First-principles data

* Ba3GeO (Pnma): r²SCAN+rVV10 total magnetic moment 0.00 μB per formula unit
* MnBeSiO4 (Pc): DFT (PBE) total magnetic moment 0.00 μB per formula unit
* NpPaCs2S4 (P2/m): r²SCAN+rVV10 total magnetic moment 0.00 μB per formula unit
* Ti7Ni16SbO32 (P-43m): DFT (PBEsol) total magnetic moment 0.00 μB per formula unit
* Na2O2·2H2O (C2/m): r²SCAN+rVV10 total magnetic moment 0.00 μB per formula unit
* Y3WO7 (Cmcm): r²SCAN+U total magnetic moment 1.00 μB per formula unit
* Ni3YLa6Ca2N9 (C2/m): DFT (r2SCAN) (remark: the magnetic order is undecided) total magnetic moment 2.14 μB per formula unit
* MnAu (Pm-3m): DFT (PBE) total magnetic moment 0.00 μB per formula unit
* HfTeSe (P3m1): optB86b-vdW total magnetic moment 0.00 μB per formula unit
* AgAu2Al3O6 (Cmcm): DFT (r2SCAN) total magnetic moment 0.00 μB per formula unit
* SnMgBaS4 (I222): r²SCAN+rVV10 total magnetic moment 0.00 μB per formula unit
* C10H10V (P21/c): r²SCAN+rVV10 total magnetic moment 0.00 μB per formula unit
* GaAuMn6C2 (P4/mmm): AM05 (remark: another spin order may be lower) total magnetic moment 14.44 μB per formula unit
* Co2N (Pnnm): DFT (r2SCAN) total magnetic moment 0.00 μB per formula unit
* CaCoO2 (P4/mmm): DFT (PBE) (remark: another spin order may be lower) total magnetic moment 1.98 μB per formula unit
* CuPr2O4 (I4/mmm): WC (remark: other calculations of this phase find no net moment) total magnetic moment 3.48 μB per formula unit